| compound | space group | case | lab value | functional | result |
|---|---|---|---|---|---|
| Cs4Pu3O10 | P-1, #2 | - | - | r²SCAN+U | mean Bader basin volume (Cs) 31.4 Å³; mean Bader basin volume (Pu) 15.0 Å³; mean Bader basin volume (O) 14.6 Å³ |
| La2CuScTe5(001) surface | Cmc2_1, #36 | terminated by half a plane of La over Te and La, from the bulk band edges | - | HSE06 hybrid DFT | surface electron affinity 3.80 eV |
| chalcopyrite CuBSe2 | - | substitutional Co on the Cu site | - | r²SCAN with HSE06 band edges | unpaired electrons (charge +1) 3; unpaired electrons (charge 0) 2; unpaired electrons (charge -1) 1 |
| beta-cristobalite silica | I-42d, #122 | - | SiO2 (amorphous, fused silica): bulk modulus 36.6 GPa | vdW-DF3-opt2 | bulk modulus 26 GPa |
| BaMgB2O5 | C2, #5 | +1% biaxial strain in the (100) plane, other dimensions held | - | SevenNet-0+D3(BJ) (machine-learned potential) | lowest optical phonon at the zone centre (negative if imaginary) 97.63 cm⁻¹ |
| UFe3B2 | P6/mmm | - | - | r2SCAN meta-GGA | interband ε2 (3 eV) 17; interband ε2 (5 eV) 8.8 |
| Fr2FeSe2 | Ibam, #72 | - | - | HSE06 hybrid DFT | calculated least direct gap 2.52 eV; calculated band gap with spin-orbit coupling 2.33 eV |
| Ta4Mn3Fe | Pmmm | (001) surface, ending in TaFe over TaMn and, on the other side, ending in TaMn over TaMn and TaMn | - | r2SCAN meta-GGA | mean surface energy 2.76 J/m²; mean tensile surface stress averaged over directions 2.9 N/m |
| Bi2ZnO5 | Pbca, #61 | - | - | r2SCAN meta-GGA | volume 13.9 Å³/atom |
| SrCuAgSn2 | I-4m2 | - | - | r2SCAN meta-GGA | field gradient Vzz (Sr) 0.87 ×10²¹ V/m²; field gradient's asymmetry (Sr) 0.00; quadrupole coupling size (Sr) 6.40 MHz; highest NQR line (Sr) 1.07 MHz; field gradient Vzz (Cu) -0.50 ×10²¹ V/m²; field gradient's asymmetry (Cu) 0.00 |
| Ba6Ge5N2 | Pmmn, #59 | - | - | r2SCAN meta-GGA | shear modulus 23 GPa; Young's modulus 58 GPa |
| ZrS3 (zirconium trisulfide) | P2_1/m, #11 | - | - | r²SCAN+rVV10 and r²SCAN | electron Frohlich coupling 0.720; electron polaron binding 28 meV; electron polaron mass 0.97 m_e; hole Frohlich coupling 0.694; hole polaron binding 27 meV; hole polaron mass 0.91 m_e |